Calculated properties

compound; symmetry; system; method; remark; result
Ge2S3; Pnma, orthorhombic; -; r2SCAN with spin–orbit coupling; The undoped crystal's own electrons and holes change the coefficient by 10 μV/K or more up to 10¹⁹ per cm³ at 600 K and up to 10¹⁹ at 900 K, and the second set's often at heavier doping and lower temperature too. Those values, of which some even have their sign reversed, hang on the gap, and on giving electrons and holes the same relaxation time. r2SCAN usually makes a gap too narrow. HSE06 gives these bands a gap of 0.99 eV; "Seebeck tensor component S_aa at 300 K without doping 524 μV/K; Seebeck tensor component S_aa at 600 K without doping 260 μV/K; Seebeck tensor component S_aa at 900 K without doping 179 μV/K; Seebeck tensor component S_bb at 300 K without doping -597 μV/K; Seebeck tensor component S_bb at 600 K without doping -345 μV/K; Seebeck tensor component S_bb at 900 K without doping -246 μV/K"
Mg4Pt2Cu; R-3m, rhombohedral; -; r²SCAN; -; "electric field gradient V_zz at Cu 0.79 ×10²¹ V/m²; copper electric field gradient (EFG) asymmetry parameter 0.00; absolute value of eQV_zz/h at the copper nucleus 4.22 MHz; highest ν_NQR(Cu) 2.11 MHz"
Cs2Pa3UO12; R-3m, rhombohedral; -; r²SCAN; -; "plasma frequency 0.61 eV; square root of the mean-square Fermi velocity 0.77 ×10⁵ m/s; interconnect figure of merit ρλ 108 ×10⁻¹⁶ Ω m²; ħω_p,min 0.57 eV; largest intraband plasma frequency 0.63 eV; figure of merit ρλ along the optimal transport axis 101 ×10⁻¹⁶ Ω m²"
triclinic BiTaO4; -; -; MPB, on r2SCAN with the gap of HSE06; -; min. pitch of two adjacent waveguides operating at 633 nm 804 nm
LiEuGe2; Pnma, orthorhombic; -; r²SCAN; -; bulk modulus B_0 47 GPa
C12H10Cl2N2; P-1, triclinic; -; r2SCAN+rVV10; -; "effective hole mass along a direction tilted 12° from the normal to the b–c plane 2.7 mₑ; effective hole mass along a direction 9 degrees from the crystallographic b axis 8.6 mₑ; effective hole mass along a direction tilted 5° from the normal to the a–b plane 23 mₑ"
Cu(VO)2(PO4)2; P2_1/c, monoclinic; -; r2SCAN+U shifted to the HSE06 gap; -; "real part of the refractive index at 589 nm with the electric field 18° off the a axis 1.86; n_b(589 nm) 1.94; principal refractive index at 589 nm (axis inclined 20° to c) 2.09"
KCoRuCl6; C2; -; r2SCAN+U+rVV10; -; energy separation to the next valence band of the same spin 0.01 eV
Mg4Zr4Pd7Pt; Cm; -; HSE; -; formation enthalpy -0.82 eV/atom
Ba2CaF8; C2/m, monoclinic; -; r²SCAN; -; "mean-field ordering temperature 844 K; paramagnetic Curie–Weiss temperature 755 K; bandwidth of spin-wave excitations 2520 meV"
Cu2MgSiSeS3; Cm, monoclinic; point defect Al_Mg; HSE; -; "donor level (0/+) above E_v 2.21 eV; donor level (0/+) below E_c 0.47 eV; acceptor level (−/0) above E_v 2.44 eV; acceptor level (−/0) below E_c 0.25 eV"
BaMgNiF6; P-31c, trigonal; -; r2SCAN+U and HSE06; -; "wavenumber ν̃ of the most intense IR line 382 cm-1; integrated intensity of the strongest infrared absorption band 842 km/mol; total IR intensity 2040 km/mol; maximum polar LO phonon wavenumber 533 cm-1"